First-principles data

When trigonal PbHgMnCl<sub>6</sub> in #163 is calculated with r2SCAN+U+rVV10 shifted to the HSE06 gap, the energy at which direct absorption first reaches 1 per micrometre is 3.61 eV, the calculated absorption onset relative to the band gap is 0.13 eV, the energy at which direct absorption first reaches 10 per micrometre is 4.72 eV, the direct absorption coefficient at 589 nm is 0.00 per μm and the ideal PCE at 0.5 μm absorber thickness (direct transitions only) is 0.8 %.